| Crystal | Symmetry | Case | Method | Maximum power factor divided by relaxation time at 300 K [×10¹⁰ W/(m K² s)] | Maximum power factor divided by relaxation time at 600 K [×10¹⁰ W/(m K² s)] | Maximum power factor divided by relaxation time at 900 K [×10¹⁰ W/(m K² s)] |
|---|---|---|---|---|---|---|
| La5GaTe8 | I-4 | holes | HSE06 + spin-orbit coupling | 11 | 20 | 23 |